Simulation summary

## CuTeSeI (P2$_1$/c, no. 14), temperature: 300
Boltzmann equation in PET-MAD, on a structure that the potential relaxed and DFT didn't results
mean lattice thermal conductivity at 300 K by the Boltzmann equation in a learned potential: 0.95 W/(m K)
lattice thermal conductivity in its best direction at 300 K by the Boltzmann equation in a learned potential: 1.27 W/(m K)
lattice thermal conductivity in its worst direction at 300 K by the Boltzmann equation in a learned potential: 0.37 W/(m K)
ratio of the best direction's lattice thermal conductivity to the worst's at 300 K by the Boltzmann equation in a learned potential: 3.44
mean lattice thermal conductivity with one isotope of each element at 300 K by the Boltzmann equation in a learned potential: 0.96 W/(m K)
mean width of the phonons, as a share of their frequency, at 300 K by the Boltzmann equation in a learned potential: 2.99 %